DFT results

amorphous Te-Sb (36 at.% Sb, balance Te)
functional: r2SCAN+rVV10
remark: a learned potential made the glass
density: 5.869 g/cm³
Young's modulus: 20.351 GPa
formation energy: 0.014 eV/atom

HfNbMn2 (space group I4/mmm)
functional: r²SCAN
remark: metallic, and in good metals electrons carry most of the heat
bulk over shear modulus: 1.67
longitudinal sound speed: 4.75 km/s
transverse sound speed: 2.74 km/s
mean sound speed: 3.05 km/s
Debye temperature: 353 K
minimum lattice thermal conductivity: 0.86 W/(m K)

Ti3V2Ga3 (space group Immm)
functional: r²SCAN
electrons per atom (filled shells, Ga 4p): 2.5
band centre from the Fermi level (filled shells, Ga 4p): -2.76 eV

wolframite InTaO4 (space group P2/c), gap: G0W0
functional: MPB, on r2SCAN with the gap of G0W0 from r2SCAN
shortest wavelength at which a waveguide's dispersion is anomalous: 558 nm

HfNb4Sb4 (space group I4/m)
functional: r²SCAN
field gradient Vzz (Hf): -16.4 ×10²¹ V/m²
field gradient's asymmetry (Hf): 0.00
quadrupole coupling size (Hf): 1335 MHz
highest NQR line (Hf): 286 MHz
field gradient Vzz (Nb): -4.47 ×10²¹ V/m²
field gradient's asymmetry (Nb): 0.42

TaIrCo4 (space group F-43m), -1.5% biaxial strain in the (001) plane
functional: GGA-PBEsol
volume: 12 Å³/atom

BaAl2Te2Se2 (space group Cccm)
functional: HSE
calculated band gap: 2.9 eV

β-rhenium tetrachloride (space group P2/c), (011) slab, Cl-terminated, with Cl, Cl and Cl beneath, from the bulk band edges
functional: HSE
surface electron affinity: 5.1 eV

Sr2SnS4 (space group Ama2)
functional: HSE
calculated least direct gap: 3.62 eV

MgHfNi2Bi2 (space group I-42d)
functional: r²SCAN
electrons per atom (filled shells, Bi 6p): 4.0
band centre from the valence band top (filled shells, Bi 6p): -3.94 eV

monoclinic Nb6C5
functional: r²SCAN
superconducting gap: 0.52 meV
gap spread: 46 %
London penetration depth: 66 nm
coherence length: 110 nm
Sommerfeld coefficient with phonon enhancement: 15 mJ/(K² mol of formula units)
states of both spins at Fermi level: 0.37 per eV per atom

zircon-type thulium vanadate
functional: r²SCAN
shear modulus: 58.8 GPa
Young's modulus: 156 GPa
Poisson ratio: 0.33
density: 6.15 g/cm³
hydrostatic bulk modulus: 151 GPa
universal anisotropy index: 2.0